Simulation summary

| Compound | Symmetry | Functional | Lowest optical phonon frequency at Γ (imaginary shown as negative) [cm⁻¹] |
|---|---|---|---|
| Al3 Ga1 In1 P5 | R3m | GFN1-xTB (tight binding) | 44.66 |
| PdPt7Si4 | I-42m | DFT (PBEsol) | 82.97 |